First-principles data

Q: What does r2SCAN meta-GGA give for SrBi2O6 (space group P-31m)?
A: The largest ω_LO among the polar modes is 583 cm⁻¹.

Task: estimate the r2SCAN+U and HSE06 result for rhombohedral FeInF6 (space group R-3).
Answer: largest ω_LO among the polar modes 638 cm⁻¹

Q: What does r2SCAN meta-GGA give for sillimanite (Al2SiO5) (space group Pnma)?
A: The largest ω_LO among the polar modes is 1233 cm⁻¹.

Task: estimate the r2SCAN meta-GGA result for orthorhombic Sn7GeO16 (space group Immm).
Answer: largest ω_LO among the polar modes 764 cm⁻¹